Simulation summary

HSE run on Mg₄Pd₃Cu in Cmcm, orthorhombic (remark: doubtful: it includes the strain energy of another functional's geometry) finished: energy difference ΔE with respect to the I4/mmm ordered configuration = -0.100 meV/atom
SOGGA11 run on Ti2NbMo5 in P42/mmc (remark: doubtful: it includes the strain energy of another functional's geometry) finished: energy difference ΔE with respect to the I4/mmm ordered configuration = -0.930 meV/atom